Formula	Symmetry	Case	Functional	Electronic specific heat coefficient [mJ/(mol K²)]
TiRhPtCu	P-1	-	PBEsol+DMFT	1.960
SrCo2Sn2	I4/mmm	-	PBEsol+DMFT	11.565
V5Se2S2	C2/m	under biaxial strain of +1.2% in the (001) plane	PBEsol+DMFT	22.311
Pt3Ni4Cu	I4/mmm	at 10 GPa	PBEsol+DMFT	48.776